DFT results

Crystal  Space group  Functional  Minimum optical phonon frequency ω_min at the Γ point (imaginary modes negative) [cm^-1]
beta1-Cu3Al  Fm-3m  EAM (force field)  224.1